GGA-PBEsol predicts that trigonal InGaAs<sub>2</sub> (space group P3m1) has a cell volume of 203.3 Å³, a number of formula units Z of 2 and a volume per atom of 25.42 Å³.

r2SCAN+U gives trigonal CuCo<sub>2</sub>O<sub>3</sub> (space group P-3m1) a cell volume (Z = 2) of 118.8 Å³.

GGA-PBEsol gives tetragonal Ti<sub>2</sub>CuAl (space group P4/mmm) a cell volume (Z = 2) of 118.3 Å³.

GGA-PBEsol gives Si2CGe (space group I-42d) a cell volume of 236.8 Å³ and a number of formula units Z of 4.

r²SCAN gives trigonal HfNb<sub>2</sub>C<sub>3</sub> (space group P-3m1) a cell volume of 69.78 Å³ and a number of formula units Z of 1.

GGA-PBEsol predicts that tetragonal SrCu<sub>2</sub>GeS<sub>4</sub> (space group I-42m) has a cell volume (16 atoms) of 319.0 Å³.

r2SCAN+rVV10 predicts that monoclinic FeCl<sub>3</sub>·2H<sub>2</sub>O (space group C2/m) has a cell volume of 263.6 Å³ and a number of formula units Z of 2.

GGA-PBEsol predicts that orthorhombic Sr<sub>2</sub>CaFeO<sub>4</sub> (space group Pmmm) has a cell volume of 118.6 Å³ and a number of atoms in the cell of 8.

MACE-MPA-0 (machine-learned potential) gives orthorhombic Ba<sub>4</sub>Ga<sub>3</sub>Si (space group Pmm2) a cell volume of 280.3 Å³, a number of formula units Z of 1 and a volume per atom of 35.04 Å³.

r²SCAN gives MgPtZn (space group Cmcm) a cell volume of 198.8 Å³ and a number of formula units Z of 4.

HSE06+D3 predicts that orthorhombic SrO<sub>4</sub>Cl<sub>2</sub> (space group Ccce) has a cell volume (Z = 4) of 460.9 Å³.

GGA-PBE predicts that orthorhombic Pb<sub>3</sub>SSe<sub>2</sub> (space group Immm) has a cell volume of 348.8 Å³, a number of formula units Z of 2 and a volume per atom of 29.07 Å³.

r²SCAN predicts that tetragonal Ni<sub>2</sub>CuGa (space group P4/mmm) has a cell volume of 45.25 Å³, a number of formula units Z of 1 and a volume per atom of 11.31 Å³.

r2SCAN+rVV10 predicts that orthorhombic InHfSbS<sub>5</sub> (space group Pnma) has a cell volume of 784.0 Å³ and a number of formula units Z of 4.

r²SCAN gives Zr6Fe13Sb (space group I4/mcm) a cell volume (Z = 4) of 1286 Å³.

EAM (force field) predicts that tetragonal Ni<sub>5</sub>PdFe<sub>2</sub> (space group I4/mmm) has a cell volume (Z = 2) of 187.2 Å³.